Computed values

Ir5VSc2B2 (No. 127), (100) face, Sc-terminated, with Ir beneath and, on the other side, B-terminated, with Ir beneath by r²SCAN => averaged surface energy E_surf 2.58 J/m2, tensile surface stress averaged over both faces and all in-plane directions 3.1 N/m
TlSn(SO4)2 (R-3) by r2SCAN shifted to the HSE06 gap => no(589 nm) 1.87, refractive index at 589 nm for light polarized along c 1.88
SnZrS4 (No. 12) by r2SCAN+rVV10 => bulk-to-shear modulus ratio 1.66, speed of sound (longitudinal) 3.94 km/s, transverse acoustic velocity 2.28 km/s, mean sound speed 2.53 km/s, Debye temperature 264 K, minimum lattice thermal conductivity κ_min 0.58 W/(m·K)
amorphous Zn58Ga22W20 oxide by r2SCAN+rVV10 (remark: a learned potential made the glass) => 300 K min. thermal conductivity (Cahill-Pohl) 0.76 W/(m·K), high-temperature k_min from the Cahill model 0.82 W/(m·K), longitudinal sound speed cL 3.95 km/s, shear wave velocity 2.11 km/s
Al2In2Sc3N7 (No. 166), under biaxial strain of +2% in the (0001) plane, other dimensions fixed by GGA-PBEsol => lowest Γ-point phonon frequency excluding acoustic modes (imaginary reported as negative) 69.72 1/cm
α-Sn4Ir, (10-11) face, Sn-terminated, with 2 Sn beneath by r²SCAN => WF 4.3 eV
Cu2BaGe (No. 194) by r²SCAN => bulk modulus 59 GPa
Np2N3 (No. 206) by r²SCAN => ε2^inter(3 eV) 7.7, ε2^inter(5 eV) 7.4